Calculated properties

compound	space group	method	result
Ir2Mg3Sr2	C2/m, monoclinic	r²SCAN	shear modulus 26.8 GPa; Young's modulus 69.1 GPa; Poisson ratio 0.29; density 6.33 g/cm³; hydrostatic bulk modulus 53.6 GPa; universal anisotropy index 0.95
MoBa3O6	P21/c, monoclinic	r2SCAN+U	shear modulus 30 GPa; Young's modulus 83 GPa